1. smithsonite (zinc(II) carbonate): DFT-r2SCAN unit cell volume (hexagonal axes) 280.2 Å³, number of formula units Z 6
2. V2Si5C7 in R3m: DFT-r2SCAN unit cell volume (hexagonal axes) 450.3 Å³, number of atoms in the cell 42, volume per atom 10.72 Å³